* monoclinic Ni₇Pd₃ (C2/m): r²SCAN unit cell volume (Z = 2) 240.0 Å³